First-principles data

With HSE06, we obtain for LaAuS2 [Pbcm, no. 57] a calculated band gap of 2.08 eV.

Calculations on LiAuP2 [Cc, no. 9] with CAM-B3LYP (remark: doubtful: the step to a band edge, which was taken from another method's bands, may not hold here) yield a calculated band gap of 3.07 eV.

With DD-RSH-CAM with spin-orbit coupling, we obtain for AlTaO4 [C2/m, no. 12] a calculated band gap of 7.47 eV.

With HSE06, we obtain for TlCuMnS3 [P21/m] a calculated band gap of 0.00 eV.